omeiite (OsAs2) in Pnnm; MACE-MPA-0 (machine-learned potential); conventional cell volume: 103.1 Å³; number of formula units Z: 2
Fe2CoNi5 in Cmmm; r²SCAN; unit-cell volume: 173.7 Å³; number of atoms in the cell: 16